Calculated properties

NaPd$_{3}$Si$_{2}$ (Imm2, No. 44); r²SCAN; distance between the nearest palladium and silicon atoms 2.40 Å; distance between the nearest sodium and palladium atoms 3.06 Å
RbP$_{11}$ (P2$_{1}$/m, No. 11); r2SCAN+rVV10; P–P nearest-neighbor distance 2.15 Å; distance between the nearest rubidium and phosphorus atoms 3.42 Å